DFT results

* MgBaC2O6 (No. 166): PBEsol unit cell volume (hexagonal axes) 360.1 Å³, number of formula units Z 3
* IrGaNd2O6 (No. 14): r2SCAN unit cell volume (20 atoms) 240.6 Å³
* w-boron nitride: PBE+D3(BJ) unit cell volume (Z = 2) 23.50 Å³, volume per atom 5.875 Å³
* CaBaP (No. 62): r2SCAN unit cell volume (12 atoms) 357.7 Å³